Calculations on Ru2B3 in P63/mmc (shear strain of +3.38% between the [11-20] and [0001] directions) with PBEsol+DMFT yield a γ of 2.545 mJ/(mol K²).

Calculations on CuPt2Ta in Pmmn with r²SCAN yield an E above hull of 0.0 meV per atom, an E_coh per atom of 6.45 eV per atom, a DOS(EF) of 0.36 per eV per atom, an unrenormalized Sommerfeld coefficient γ0 of 3.36 mJ/(mol K²), a calculated density of 17.8 g/cm^3 and a formation energy E_f calculated with spin–orbit coupling (SOC) of -0.634 eV per atom.

Calculations on Pt2PdNi6 in P42/mnm with r²SCAN yield an E above hull of 20 meV per atom, an E_coh per atom of 4.88 eV per atom, a DOS(EF) of 0.93 per eV per atom, an unrenormalized Sommerfeld coefficient γ0 of 19.80 mJ/(mol K²), a calculated density of 12.77 g/cm^3 and a formation energy E_f calculated with spin–orbit coupling (SOC) of -0.058 eV per atom.

With r²SCAN, we obtain for Sc2RuNi in P4/mmm a standard entropy at 298.15 K of 121.68 J/(mol K).

Calculations on Li2PuAlH8 in P-1 with r²SCAN yield an E above hull of 55 meV per atom, an E_coh per atom of 2.73 eV per atom, a DOS(EF) of 0.04 per eV per atom, an unrenormalized Sommerfeld coefficient γ0 of 1.1 mJ/(mol K²), a calculated density of 4.31 g/cm^3 and a formation energy E_f calculated with spin–orbit coupling (SOC) of -0.331 eV per atom.

With r²SCAN, we obtain for Sc3Ru2 in P4/mmm an E above hull of 80 meV per atom, an E_coh per atom of 5.42 eV per atom, a DOS(EF) of 0.69 per eV per atom, an unrenormalized Sommerfeld coefficient γ0 of 8.10 mJ/(mol K²) and a calculated density of 6.17 g/cm^3.

Calculations on RuTiSr2O6 in I4/m with r²SCAN yield a vib. entropy (50 K) of 13 J/(mol K), a vib. entropy (100 K) of 54 J/(mol K), a vib. entropy (200 K) of 142 J/(mol K), a vib. entropy (298 K) of 216 J/(mol K), a vib. entropy (600 K) of 370 J/(mol K) and a vib. entropy (1000 K) of 492 J/(mol K).

Calculations on AlGa4Au3Ca2 in P-4m2 with r²SCAN yield an E above hull of 21 meV per atom, an E_coh per atom of 3.53 eV per atom, a DOS(EF) of 0.39 per eV per atom, an unrenormalized Sommerfeld coefficient γ0 of 9.2 mJ/(mol K²), a calculated density of 8.16 g/cm^3 and a formation energy E_f calculated with spin–orbit coupling (SOC) of -0.606 eV per atom.